Computed values

When K₃ScPu₂S₆ [C2/m, no. 12] is calculated with r²SCAN+rVV10 shifted to the HSE06 gap, the computed excess of the optical onset over the energy gap is 0.05 eV, the E_onset (direct absorption, α = 10/μm) is 3.18 eV, the absorption coefficient at 589 nm from direct transitions is 0.00 per μm and the theoretical maximum power conversion efficiency of a 0.5 μm thick solar cell from direct absorption is 11.2 %. We ran r²SCAN+rVV10 shifted to the HSE06 gap on C₂₀H₂₀CoN₂O₈ [P-1, no. 2] and found that its computed excess of the optical onset over the energy gap is 0.02 eV, its E_onset (direct absorption, α = 10/μm) is 2.79 eV, its absorption coefficient at 589 nm from direct transitions is 0.00 per μm and its theoretical maximum power conversion efficiency of a 0.5 μm thick solar cell from direct absorption is 7.9 %. When YCuOS [P4/nmm, no. 129] is calculated with r²SCAN shifted to the HSE06 gap, the computed excess of the optical onset over the energy gap is 0.05 eV, the E_onset (direct absorption, α = 10/μm) is 3.80 eV, the absorption coefficient at 589 nm from direct transitions is 0.00 per μm and the theoretical maximum power conversion efficiency of a 0.5 μm thick solar cell from direct absorption is 7.2 %. We ran r²SCAN shifted to the HSE06 gap on BaZrMoN₄ [P2₁/m, no. 11] and found that its computed excess of the optical onset over the energy gap is 0.06 eV, its E_onset (direct absorption, α = 10/μm) is 3.60 eV, its absorption coefficient at 589 nm from direct transitions is 0.00 per μm and its theoretical maximum power conversion efficiency of a 0.5 μm thick solar cell from direct absorption is 7.3 %. We ran r²SCAN+rVV10 shifted to the HSE06 gap on K₃PmY₂Te₆ [C2/m, no. 12] (remark: 4f levels left out) and found that its computed excess of the optical onset over the energy gap is 0.92 eV, its E_onset (direct absorption, α = 10/μm) is 2.93 eV, its absorption coefficient at 589 nm from direct transitions is 0.00 per μm and its theoretical maximum power conversion efficiency of a 0.5 μm thick solar cell from direct absorption is 4.2 %. When AgCmS₂ [P2₁/c, no. 14] is calculated with r²SCAN shifted to the HSE06 gap, the computed excess of the optical onset over the energy gap is 0.48 eV, the E_onset (direct absorption, α = 10/μm) is 2.79 eV, the absorption coefficient at 589 nm from direct transitions is 0.00 per μm and the theoretical maximum power conversion efficiency of a 0.5 μm thick solar cell from direct absorption is 10.4 %. When Na₂CdUS₄ [P2/m, no. 10] is calculated with r²SCAN shifted to the HSE06 gap, the computed excess of the optical onset over the energy gap is 0.37 eV, the E_onset (direct absorption, α = 10/μm) is 3.31 eV, the absorption coefficient at 589 nm from direct transitions is 0.00 per μm and the theoretical maximum power conversion efficiency of a 0.5 μm thick solar cell from direct absorption is 5.3 %. We ran r²SCAN+U shifted to the HSE06 gap on CuMg₁₄NiO₁₆ [Pmmm, no. 47] and found that its computed excess of the optical onset over the energy gap is 0.00 eV, its E_onset (direct absorption, α = 10/μm) is 2.78 eV, its absorption coefficient at 589 nm from direct transitions is 0.00 per μm and its theoretical maximum power conversion efficiency of a 0.5 μm thick solar cell from direct absorption is 7.8 %. When V2O3(OH) [Pm] is calculated with r²SCAN+U shifted to the HSE06 gap, the computed excess of the optical onset over the energy gap is 0.07 eV, the E_onset (direct absorption, α = 10/μm) is 2.14 eV, the absorption coefficient at 589 nm from direct transitions is 5.1 per μm and the theoretical maximum power conversion efficiency of a 0.5 μm thick solar cell from direct absorption is 24.1 %. When K₂AuPuO₆ [I4/mmm, no. 139] is calculated with r²SCAN shifted to the HSE06 gap, the computed excess of the optical onset over the energy gap is 0.04 eV, the E_onset (direct absorption, α = 10/μm) is 2.30 eV, the absorption coefficient at 589 nm from direct transitions is 1.8 per μm and the theoretical maximum power conversion efficiency of a 0.5 μm thick solar cell from direct absorption is 22.3 %. We ran r²SCAN shifted to the HSE06 gap on NaAlB₁₄ [Imma, no. 74] and found that its computed excess of the optical onset over the energy gap is 0.86 eV, its E_onset (direct absorption, α = 10/μm) is 3.74 eV, its absorption coefficient at 589 nm from direct transitions is 0.00 per μm and its theoretical maximum power conversion efficiency of a 0.5 μm thick solar cell from direct absorption is 2.7 %. When AgAuF₅ [C2/c, no. 15] is calculated with r²SCAN+rVV10 shifted to the HSE06 gap, the computed excess of the optical onset over the energy gap is 0.08 eV, the E_onset (direct absorption, α = 10/μm) is 2.66 eV, the absorption coefficient at 589 nm from direct transitions is 0.00 per μm and the theoretical maximum power conversion efficiency of a 0.5 μm thick solar cell from direct absorption is 9.9 %. We ran r²SCAN shifted to the HSE06 gap on RbNaAgF6 [C2] and found that its computed excess of the optical onset over the energy gap is 0.03 eV, its E_onset (direct absorption, α = 10/μm) is 3.93 eV, its absorption coefficient at 589 nm from direct transitions is 0.00 per μm and its theoretical maximum power conversion efficiency of a 0.5 μm thick solar cell from direct absorption is 3.8 %. When Ba₄RhAsBr₂ [P2/m, no. 10] is calculated with r²SCAN+rVV10 shifted to the HSE06 gap, the computed excess of the optical onset over the energy gap is 0.37 eV, the E_onset (direct absorption, α = 10/μm) is 1.94 eV, the absorption coefficient at 589 nm from direct transitions is 17 per μm and the theoretical maximum power conversion efficiency of a 0.5 μm thick solar cell from direct absorption is 22.0 %. When KNaCdO2 [C2/c] is calculated with r²SCAN shifted to the HSE06 gap, the computed excess of the optical onset over the energy gap is 0.06 eV, the E_onset (direct absorption, α = 10/μm) is 3.34 eV, the absorption coefficient at 589 nm from direct transitions is 0.00 per μm and the theoretical maximum power conversion efficiency of a 0.5 μm thick solar cell from direct absorption is 10.4 %. We ran r²SCAN+rVV10 shifted to the HSE06 gap on AlSb₂Te₂BrCl₄ [C2/c, no. 15] and found that its computed excess of the optical onset over the energy gap is 0.58 eV, its E_onset (direct absorption, α = 10/μm) is 2.49 eV, its absorption coefficient at 589 nm from direct transitions is 3.5 per μm and its theoretical maximum power conversion efficiency of a 0.5 μm thick solar cell from direct absorption is 16.2 %. We ran r²SCAN+rVV10 shifted to the HSE06 gap on Ag2PbNpCl8 [P-1] and found that its computed excess of the optical onset over the energy gap is 0.23 eV, its E_onset (direct absorption, α = 10/μm) is 4.90 eV, its absorption coefficient at 589 nm from direct transitions is 0.00 per μm and its theoretical maximum power conversion efficiency of a 0.5 μm thick solar cell from direct absorption is 11.8 %. We ran r²SCAN shifted to the HSE06 gap + SOC on NaInTe [Cmcm, no. 63] and found that its computed excess of the optical onset over the energy gap is 0.09 eV and its theoretical maximum power conversion efficiency of a 0.5 μm thick solar cell from direct absorption is 6.3 %. We ran r²SCAN+rVV10 shifted to the HSE06 gap on PaGeSe₃ [Pmc2₁, no. 26] and found that its computed excess of the optical onset over the energy gap is 0.03 eV, its E_onset (direct absorption, α = 10/μm) is 1.09 eV, its absorption coefficient at 589 nm from direct transitions is 14 per μm and its theoretical maximum power conversion efficiency of a 0.5 μm thick solar cell from direct absorption is 16.7 %. When NaAg2HfF8 [P2/m] is calculated with r²SCAN+rVV10 shifted to the HSE06 gap, the computed excess of the optical onset over the energy gap is 0.01 eV and the E_onset (direct absorption, α = 10/μm) is 1.18 eV. When Zn₂Cr₃O₈ [P6₃mc, no. 186] is calculated with r²SCAN+U shifted to the HSE06 gap, the computed excess of the optical onset over the energy gap is 0.06 eV, the E_onset (direct absorption, α = 10/μm) is 2.02 eV, the absorption coefficient at 589 nm from direct transitions is 17 per μm and the theoretical maximum power conversion efficiency of a 0.5 μm thick solar cell from direct absorption is 22.5 %. We ran r²SCAN shifted to the HSE06 gap on YZn₃As₃ [Pnma, no. 62] and found that its computed excess of the optical onset over the energy gap is 0.53 eV, its E_onset (direct absorption, α = 10/μm) is 1.73 eV, its absorption coefficient at 589 nm from direct transitions is 19 per μm and its theoretical maximum power conversion efficiency of a 0.5 μm thick solar cell from direct absorption is 12.7 %. When NaCoMnSe₃ [P2₁/m, no. 11] is calculated with r²SCAN shifted to the HSE06 gap, the computed excess of the optical onset over the energy gap is 0.54 eV, the E_onset (direct absorption, α = 10/μm) is 1.14 eV, the absorption coefficient at 589 nm from direct transitions is 26 per μm and the theoretical maximum power conversion efficiency of a 0.5 μm thick solar cell from direct absorption is 11.2 %. We ran r²SCAN shifted to the HSE06 gap on Al₂GeS [I-42d, no. 122] and found that its computed excess of the optical onset over the energy gap is 0.57 eV, its E_onset (direct absorption, α = 10/μm) is 2.78 eV, its absorption coefficient at 589 nm from direct transitions is 0.00 per μm and its theoretical maximum power conversion efficiency of a 0.5 μm thick solar cell from direct absorption is 11.3 %. When Na₂USb₂S₆ [C2/m, no. 12] is calculated with r²SCAN+rVV10 shifted to the HSE06 gap, the computed excess of the optical onset over the energy gap is 0.77 eV, the E_onset (direct absorption, α = 10/μm) is 3.36 eV, the absorption coefficient at 589 nm from direct transitions is 0.00 per μm and the theoretical maximum power conversion efficiency of a 0.5 μm thick solar cell from direct absorption is 9.2 %. When LiEuGaF6 [P-31c] is calculated with r²SCAN shifted to the HSE06 gap, the computed excess of the optical onset over the energy gap is 1.75 eV, the E_onset (direct absorption, α = 10/μm) is 5.19 eV, the absorption coefficient at 589 nm from direct transitions is 0.00 per μm and the theoretical maximum power conversion efficiency of a 0.5 μm thick solar cell from direct absorption is 5.0 %. When CsK₃ZnSb₂ [P6₃/mmc, no. 194] is calculated with r²SCAN+rVV10 shifted to the HSE06 gap, the computed excess of the optical onset over the energy gap is 0.17 eV, the E_onset (direct absorption, α = 10/μm) is 2.26 eV and the theoretical maximum power conversion efficiency of a 0.5 μm thick solar cell from direct absorption is 23.4 %. When SrZnSbI [R-3m, no. 166] is calculated with r²SCAN+rVV10 shifted to the HSE06 gap, the computed excess of the optical onset over the energy gap is 0.79 eV, the E_onset (direct absorption, α = 10/μm) is 2.49 eV, the absorption coefficient at 589 nm from direct transitions is 4.5 per μm and the theoretical maximum power conversion efficiency of a 0.5 μm thick solar cell from direct absorption is 10.7 %. We ran r²SCAN+rVV10 shifted to the HSE06 gap on KHo₂CuSe₄ [Cmcm, no. 63] (remark: 4f levels left out) and found that its computed excess of the optical onset over the energy gap is 0.50 eV, its E_onset (direct absorption, α = 10/μm) is 3.45 eV, its absorption coefficient at 589 nm from direct transitions is 0.39 per μm and its theoretical maximum power conversion efficiency of a 0.5 μm thick solar cell from direct absorption is 12.3 %. We ran r²SCAN+rVV10 shifted to the HSE06 gap on Ba₃GeSe₄ [Pmn2₁, no. 31] and found that its computed excess of the optical onset over the energy gap is 0.02 eV, its E_onset (direct absorption, α = 10/μm) is 3.27 eV, its absorption coefficient at 589 nm from direct transitions is 0.00 per μm and its theoretical maximum power conversion efficiency of a 0.5 μm thick solar cell from direct absorption is 8.5 %. We ran r²SCAN+rVV10 shifted to the HSE06 gap on RbLiPbS₂ [C2/m, no. 12] and found that its computed excess of the optical onset over the energy gap is 0.12 eV, its E_onset (direct absorption, α = 10/μm) is 3.46 eV, its absorption coefficient at 589 nm from direct transitions is 0.00 per μm and its theoretical maximum power conversion efficiency of a 0.5 μm thick solar cell from direct absorption is 9.2 %. We ran r²SCAN+rVV10 shifted to the HSE06 gap on Cs₂Nd₂PaS₆ [C2/m, no. 12] (remark: 4f levels left out) and found that its computed excess of the optical onset over the energy gap is 0.07 eV, its E_onset (direct absorption, α = 10/μm) is 2.11 eV, its absorption coefficient at 589 nm from direct transitions is 9.8 per μm and its theoretical maximum power conversion efficiency of a 0.5 μm thick solar cell from direct absorption is 21.4 %.